Within HISS, Pb5SSe4 (R3m) is found to have a unit cell volume (hexagonal axes) of 1119 Å³, a number of formula units Z of 3 and a volume per atom of 37.31 Å³.
Ga2Al8P4SbAs5 (C2) was studied in MACE-MPA-0 (machine-learned potential), where its cell volume equals 912.6 Å³, its number of formula units Z equals 2 and its volume per atom equals 22.81 Å³.
AlB2-type TiB2 (P6/mmm) was studied in PBE, where its volume of the conventional unit cell equals 25.65 Å³ and its number of atoms in the cell equals 3.
Sr2LaNi (P-3m1) was studied in r2SCAN, where its cell volume (Z = 2) equals 321.8 Å³ and its volume per atom equals 40.22 Å³.
Within r2SCAN, tetragonal ordered Ga0.4Al0.6As (#119) is found to have a unit-cell volume (20 atoms) of 456.7 Å³.
thortveitite-type Sc2Ge2O7 was studied in r2SCAN, where its unit cell volume equals 274.3 Å³ and its number of formula units Z equals 2.
BaTe (Pm-3m) was studied in r2SCAN+rVV10, where its volume of the conventional unit cell (2 atoms) equals 74.66 Å³.
monoclinic calcium iron fluoride (CaFeF5) (#14) was studied in r2SCAN+U, where its unit-cell volume equals 397.6 Å³ and its number of atoms in the cell equals 28.
ZrTi2Cd2Sn2 (Fmmm) was studied in PBE, where its cell volume V (Z = 4) equals 580.5 Å³.
monoclinic zirconium titanium silicide (ZrTi3Si4) (#6) was studied in PBEsol, where its unit-cell volume equals 122.1 Å³ and its number of formula units Z equals 1.
Within MACE-MPA-0 (machine-learned potential), Bi2Sb2Se3Te3 (C2/m) is found to have a volume of the conventional unit cell of 656.0 Å³ and a number of formula units Z of 2.
trigonal Se (#152) was studied in MACE-MPA-0+D3(BJ) (machine-learned potential), where its volume of the unit cell (3 atoms) equals 86.15 Å³.
Within HSE06, orthorhombic LiNi2AsP (#63) is found to have a unit-cell volume (Z = 4) of 275.7 Å³.
monoclinic zirconium tantalum carbide (ZrTa2C3) (#15) was studied in PET-MAD-S 1.6 (machine-learned potential), where its volume of the unit cell equals 281.3 Å³ and its number of formula units Z equals 4.
Within GFN1-xTB (tight binding), trigonal niobium titanium molybdenum sulfide (NbTiMoS6) (#156) (remark: doubtful: it relaxed to a cell whose proportions differ from the given one's by over 8%) is found to have a volume of the conventional unit cell (Z = 1) of 150.1 Å³.
Within r2SCAN+U, rhombohedral Fe5Si3O12 (#167) is found to have a unit cell volume (hexagonal axes, 240 atoms) of 2434 Å³.
rhombohedral AuInSeTe (#160) was studied in BLYP, where its unit cell volume (hexagonal axes, 12 atoms) equals 420.1 Å³.
vacancy-ordered double perovskite Cs2SnCl6 (Fm-3m) was studied in SevenNet-0 (machine-learned potential), where its conventional cell volume (Z = 4) equals 1251 Å³ and its volume per atom equals 34.75 Å³.
cubic ordered Cs0.75Na0.25I (#221) was studied in PBEsol, where its cell volume (8 atoms) equals 414.8 Å³.
Within LAK, rhombohedral lithium lead oxide (Li8PbO6) (#148) is found to have a unit cell volume (hexagonal axes, Z = 3) of 422.2 Å³.
trigonal cesium manganese indium chloride (CsMnInCl6) (#149) was studied in HSE06, where its unit cell volume equals 300.0 Å³ and its number of formula units Z equals 1.
trigonal ReTcZn intermetallic (#164) was studied in r2SCAN, where its unit cell volume (Z = 2) equals 86.34 Å³.
orthorhombic silver indium telluride (AgInTe2) (#31) was studied in PBEsol, where its cell volume equals 265.7 Å³ and its number of formula units Z equals 2.
monoclinic ordered HgGeSb1.5As0.5 (#5) was studied in N12, where its volume of the unit cell equals 476.8 Å³, its number of atoms in the cell equals 16 and its volume per atom equals 29.80 Å³.